DFT results

AuCoO2 (space group R-3m) was studied in r2SCAN+rVV10, where its unit cell volume (hexagonal axes) equals 130.0 Å³ and its number of formula units Z equals 3.
Cu5Ge (space group R32) was studied in PET-OMat-S (machine-learned potential), where its conventional cell volume (hexagonal axes, Z = 3) equals 223.1 Å³.